rev-vdW-DF2 predicts that NbSe2Br2 (P-1) has a conventional cell volume of 264.7 Å³ and a number of formula units Z of 2.

HSE06 hybrid DFT predicts that Al2B3As3Sb2 (Imm2) has a conventional cell volume of 380.3 Å³, a number of atoms in the cell of 20 and a volume per atom of 19.02 Å³.

DFT (PBEsol) predicts that W3Mo5N8 (P3m1) has a conventional cell volume (16 atoms) of 158.0 Å³ and a volume per atom of 9.877 Å³.

r2SCAN meta-GGA predicts that Ga2Pd6B (P2_1/c) has a conventional cell volume (Z = 2) of 254.9 Å³.

optB88-vdW predicts that CaPdF6 (R-3) has a conventional cell volume (hexagonal axes) of 332.6 Å³ and a number of formula units Z of 3.

HSE03+SOC gives In6BaSi2 (P4/mmm) a conventional cell volume (Z = 1) of 235.8 Å³.

DFT-LDA gives NiSi (F-43m) a conventional cell volume of 129.0 Å³ and a number of formula units Z of 4.

r2SCAN meta-GGA predicts that FeGe (P4/mmm) has a conventional cell volume (Z = 1) of 25.10 Å³ and a volume per atom of 12.55 Å³.

HSE06 hybrid DFT predicts that BaCa4Mg (P4/mmm) (remark: doubtful: it relaxed to a cell whose proportions differ from the given one's by over 8%) has a conventional cell volume (Z = 1) of 261.6 Å³.

DFT (PBE) predicts that Pt2NiCd (C2/m) has a conventional cell volume (8 atoms) of 124.0 Å³ and a volume per atom of 15.50 Å³.

r2SCAN meta-GGA predicts that Al3Sc2Lu3O12 (Ia-3d) has a conventional cell volume of 1824 Å³ and a number of formula units Z of 8.

DFT (PBEsol) gives NiCoFe2 (P-6m2) a conventional cell volume of 42.29 Å³ and a number of formula units Z of 1.

DFT (PBEsol) gives V2IrNi2Si4 (P3m1) a conventional cell volume (9 atoms) of 126.7 Å³ and a volume per atom of 14.08 Å³.

DFT (PBE) predicts that Al2B2P2O11 (Imm2) has a conventional cell volume (Z = 2) of 751.4 Å³.

DFT (PBE) predicts that HfNiSi (Pnma) has a conventional cell volume of 176.6 Å³ and a number of atoms in the cell of 12.

HSE06 hybrid DFT gives Sr4Sn3O10 (I4/mmm) a conventional cell volume of 474.9 Å³, a number of atoms in the cell of 34 and a volume per atom of 13.97 Å³.

DFT (PBEsol) gives AuNi4La (P-6m2) a conventional cell volume of 91.61 Å³ and a number of atoms in the cell of 6.

r2SCAN+rVV10 predicts that ZnCaOS (P6_3mc) has a conventional cell volume of 136.4 Å³ and a number of atoms in the cell of 8.

MS1 gives CuKCl2 (I-42d) a conventional cell volume (Z = 4) of 397.0 Å³.

SevenNet-0+D3(BJ) (machine-learned potential) predicts that ordered Sb2S1.5Se1.5 (Pmn2_1) has a conventional cell volume of 494.2 Å³, a number of atoms in the cell of 20 and a volume per atom of 24.71 Å³.

HISS gives ilmenite-type TiZnO3 a conventional cell volume (hexagonal axes, 30 atoms) of 305.2 Å³ and a volume per atom of 10.17 Å³.

r2SCAN meta-GGA predicts that MgHfPt (Pnma) has a conventional cell volume of 225.7 Å³ and a number of atoms in the cell of 12.

DFT (PBEsol) gives SnSc2O5 (Cmc2_1) a conventional cell volume of 375.5 Å³ and a number of atoms in the cell of 32.

DFT (PBE) predicts that CsRb3F4 (Pm-3m) has a conventional cell volume of 204.3 Å³ and a number of atoms in the cell of 8.

r2SCAN meta-GGA predicts that Pd9MgTe2 (P4/mmm) has a conventional cell volume of 194.4 Å³ and a number of atoms in the cell of 12.

r2SCAN+rVV10 gives ZnLa4Se2S (P2/m) a conventional cell volume of 223.4 Å³ and a number of formula units Z of 1.

DFT (PBEsol) predicts that Be3MgSe4 (P-43m) has a conventional cell volume (8 atoms) of 152.8 Å³.

OFR2 gives Ta2PdAu3 (P4mm) a conventional cell volume of 99.71 Å³, a number of atoms in the cell of 6 and a volume per atom of 16.62 Å³.

PET-OMAD-S (machine-learned potential) gives Sc2Te3 (Fddd) a conventional cell volume (80 atoms) of 2284 Å³.

r2SCAN meta-GGA predicts that NiAs-type NbS has a conventional cell volume of 62.30 Å³, a number of atoms in the cell of 4 and a volume per atom of 15.58 Å³.

vdW-DF-C09 gives GaLuO3 (Pm-3m) a conventional cell volume (5 atoms) of 54.45 Å³.

HSE06 hybrid DFT gives CuSr2 (Pnnm) a conventional cell volume (6 atoms) of 250.5 Å³ and a volume per atom of 41.75 Å³.